Calculated properties

PBEsol+DMFT gives TaTiW2 in Fm-3m a γel of 11.436 mJ/(mol K²).
PBEsol+DMFT gives MgWRh2 in P4/mmm (+1.5% biaxial strain in the (100) plane) a γel of 6.060 mJ/(mol K²).
PBEsol+DMFT predicts that Co2Pt3NiAu2 in P-1 has a γel of 133.36 mJ/(mol K²).
PBEsol+DMFT predicts that Rh (+1.2% uniaxial strain along [111]) has a γel of 3.737 mJ/(mol K²). In the lab, unstrained Rh (Fm-3m) shows a Sommerfeld coefficient of 4.9 mJ/(mol K²) (from 1.2 to 2.0 K data).
PBEsol+DMFT predicts that Fe5AlSi4 in P4/mmm has a γel of 8.08 mJ/(mol K²).
PBEsol+DMFT predicts that a film with its surfaces parallel to the (0001) planes of Pt2Au (about 14 Å thick ({111} on the underlying cubic axes), with Ni for the outermost Pt) has a γel of 81.21 mJ/(mol K²).
PBEsol+DMFT predicts that MgNbRh2 in P4/mmm has a γel of 9.104 mJ/(mol K²).
PBEsol+DMFT predicts that Fe5B2 in C2/c has a γel of 70.28 mJ/(mol K²).